Computed values

double perovskite ReLa2LiO6 by r2SCAN+rVV10 -> formation enthalpy -2.91 eV atom⁻¹
Ga5Zn3Sr2 in Ibam, orthorhombic by DFT (r2SCAN) -> volume per atom 20.2 Å3/atom
VO(SeO3)·H2O in P-1, triclinic by r2SCAN+U+rVV10 -> single-layer electron affinity 3.32 eV, monolayer thickness between outermost atomic centers 5.21 Å, basal spacing of the crystal 5.02 Å, shortest interatomic distance between layers 1.82 Å
(001) SrBa2TeO6 surface in C2/m, monoclinic, terminated by a half layer of Sr, with O beneath, from the bulk band edges by hybrid DFT (HSE06) -> CBM depth below vacuum -1.32 eV
RhYCa2Sr in P4/mmm, tetragonal by DFT (r2SCAN) -> reflectance at 450 nm 54 %, reflectance at 550 nm 53 %, reflectance at 633 nm 53 %, reflectance at 650 nm 52 %
Ba3Ce2NpN6 in C2/m by DFT (r2SCAN) -> magnetisation μ_0M 0.12 T, spin polarization at E_F 65 %
Cr2P3 in C2/m, monoclinic by DFT (r2SCAN) -> logarithmic derivative of the magnetic moment with respect to volume 1.46, incompressibility K 95.4 GPa
PdSc3O in Cmcm, orthorhombic by SevenNet-l3i5 (machine-learned potential) -> K_0 119 GPa
CaPb4Te5 in I4/mmm, tetragonal by RS-DDH -> calculated bandgap 1.23 eV
AlMnAg2S4 in C2, monoclinic by PBEsol+DMFT -> highest long-lived on-site d-electron moment in the paramagnetic (PM) phase 4.254 μ_B, largest instantaneous d-shell magnetic moment 4.341 μ_B
NiYCa in Cmcm, orthorhombic by DFT (r2SCAN) -> volume-specific absorption cross-section σ_abs/V of a small sphere in H₂O (400–700 nm) 29 μm²/μm³, volume-specific absorption cross-section σ_abs/V of a small sphere in H₂O (700–1350 nm) 7.2 μm²/μm³
YCsO2 in P63/mmc by LDA+U -> calculated E_g (direct) 1.422 eV